Simulation summary

AlYF₆ (Fm3̄m, no. 225), (001) biaxial strain, ε = -3% by BLYP -> E_strain 24.33 meV per atom, half-trace of the in-plane stress tensor (compression negative) -8.539 GPa
Al₅Cu₄Rh (C2/m, no. 12), (010) biaxial strain, ε = +4.5% by PET-OMAD-S (machine-learned potential) -> E_strain 35.43 meV per atom, half-trace of the in-plane stress tensor (compression negative) 8.248 GPa
ZnSiN2 (I-42d), +1% biaxial strain in the (001) plane by DFT (r2SCAN) -> E_strain 1.766 meV per atom, half-trace of the in-plane stress tensor (compression negative) 2.792 GPa
ordered CsCuTe₀.₇₅Se₀.₂₅ (Cm, no. 8), -3% strain applied along the [100] axis by PBEsol+D3 -> E_strain 2.190 meV per atom, uniaxial stress (tension positive) -0.596 GPa
Ti₂Mg₂SrO₇ (Imm2, no. 44), uniaxially strained by -3% along [100], zero transverse strain by rigid-ion Morse (force field) (remark: doubtful) -> E_strain 7.966 meV per atom, uniaxial stress (tension positive) -7.917 GPa
ZnN₆ (C2, no. 5), +3% strain applied along the [100] axis by DFT (r2SCAN) -> E_strain 0.730 meV per atom, uniaxial stress (tension positive) 0.588 GPa
In6AlP5Sb2 (R3m), +1.2% biaxial strain in the (0001) plane by MS-B86bl -> E_strain 3.036 meV per atom, half-trace of the in-plane stress tensor (compression negative) 1.357 GPa
alpha-SnS (Pnma), -2% uniaxial strain along [001] by DFT (r2SCAN) -> E_strain 0.503 meV per atom, uniaxial stress (tension positive) -0.327 GPa
ordered Ta₄Al₀.₅Ga₀.₅Ge (P422, no. 89), (001) biaxial strain, ε = +1.2% by r2SCAN+SOC (remark: doubtful) -> E_strain 5.808 meV per atom
RhAg₂CsF₆ (R3̄, no. 148), +0.8% strain applied along the [112̄0] axis by DFT (r2SCAN) -> E_strain 0.099 meV per atom, uniaxial stress (tension positive) 0.227 GPa
AlAuTi (P6₃/mmc, no. 194), under biaxial strain of +1.5% in the (101̄0) plane, other dimensions fixed by PET-OMat-S (machine-learned potential) -> E_strain 6.165 meV per atom, half-trace of the in-plane stress tensor (compression negative) 3.849 GPa
Ga₃InN₃Sb (Cm, no. 8), (001) biaxial strain, ε = +1.2% by SevenNet-l3i5 (machine-learned potential) -> E_strain 0.822 meV per atom, half-trace of the in-plane stress tensor (compression negative) 0.562 GPa
Au (Fm3̄m, no. 225), +1.5% strain applied along the [001] axis by EAM (force field) -> E_strain 0.665 meV per atom, uniaxial stress (tension positive) 0.928 GPa
As₄Te₃ (R3̄m, no. 166), under biaxial strain of +1.6% in the (0001) plane, other dimensions fixed by PET-OMAD-S (machine-learned potential) -> E_strain 4.626 meV per atom, half-trace of the in-plane stress tensor (compression negative) 1.819 GPa
NiCoFe₅ (R3m, no. 160), (101̄0) biaxial strain, ε = +1.5% by MEAM (force field) -> E_strain 3.789 meV per atom, half-trace of the in-plane stress tensor (compression negative) 3.259 GPa
Rb4SSe (P4/mmm), -0.5% biaxial strain in the (001) plane by DFT-PBEsol -> E_strain 0.227 meV per atom, half-trace of the in-plane stress tensor (compression negative) -0.160 GPa
ordered Hg₀.₇₅Mg₀.₂₅S (Amm2, no. 38), sheared by +1.2% between the [001] and [010] axes by DFT-PBEsol -> E_strain 0.263 meV per atom, shear stress 0.284 GPa
Na₄Cd₄P₂BiSb (Pm, no. 6), sheared by +3.38% between the [100] and [010] axes by BEEF-vdW -> E_strain 1.544 meV per atom, shear stress 0.519 GPa
L12 NbRu3 (Pm-3m), +2.4% uniaxial strain along [110], other dimensions held by DFT (r2SCAN) (remark: doubtful) -> E_strain 11.09 meV per atom
NbLaBa₂O₆ (R3̄, no. 148), (0001) biaxial strain, ε = +1.6% by DFT (r2SCAN) -> E_strain 5.736 meV per atom, half-trace of the in-plane stress tensor (compression negative) 3.541 GPa
gamma-Ge3N4 (Fd-3m), -1.5% uniaxial strain along [111] by PBEsol+D3(BJ) -> E_strain 3.814 meV per atom, uniaxial stress (tension positive) -8.065 GPa
cubic Hf3N4 (I-43d), +1.5% uniaxial strain along [110] by DFT (r2SCAN) -> E_strain 1.867 meV per atom, uniaxial stress (tension positive) 3.501 GPa
CdRb₃H₅ (I4/mcm, no. 140), (001) biaxial strain, ε = +2.4% by PET-MAD-S 1.6 (machine-learned potential) -> E_strain 1.897 meV per atom, half-trace of the in-plane stress tensor (compression negative) 0.592 GPa
ordered KCuSe₀.₂₅S₀.₇₅ (Imm2, no. 44), (010) biaxial strain, ε = -1.2% by N12 -> E_strain 3.496 meV per atom, half-trace of the in-plane stress tensor (compression negative) -1.869 GPa
r-BN (R3m, no. 160), -2% strain applied along the [112̄0] axis by GFN1-xTB (tight binding) -> E_strain 9.198 meV per atom, uniaxial stress (tension positive) -16.07 GPa
wurtzite GaP, (101̄0) biaxial strain, ε = +1.2% by GFN1-xTB (tight binding) -> E_strain 2.843 meV per atom, half-trace of the in-plane stress tensor (compression negative) 1.655 GPa
Zn₆SeSTe₄ (I222, no. 23), (010) biaxial strain, ε = -0.8% by r2SCAN+rVV10 -> E_strain 1.100 meV per atom, half-trace of the in-plane stress tensor (compression negative) -0.961 GPa
ordered Sn₀.₅Si₀.₅O₂ (Cmmm, no. 65), under biaxial strain of -4.5% in the (001) plane, other dimensions fixed by DFT-PBEsol -> E_strain 78.48 meV per atom, half-trace of the in-plane stress tensor (compression negative) -31.21 GPa
VTl₂SCl₅ (I4mm, no. 107), (001) biaxial strain, ε = +1% by DFT (r2SCAN) -> E_strain 0.262 meV per atom, half-trace of the in-plane stress tensor (compression negative) 0.232 GPa
Ca4AsSbO (I4mm), +0.8% biaxial strain in the (100) plane by PBEsol+D3 -> E_strain 1.118 meV per atom, half-trace of the in-plane stress tensor (compression negative) 0.945 GPa
CsB₃S₅ (P1, no. 1), -1.5% strain applied along the [100] axis by DFT-PBEsol -> E_strain 0.847 meV per atom, uniaxial stress (tension positive) -0.767 GPa
Ag₂Ba₂SeTeF₂ (P4mm, no. 99), (100) biaxial strain, ε = +3% by optB88-vdW -> E_strain 11.00 meV per atom, half-trace of the in-plane stress tensor (compression negative) 2.344 GPa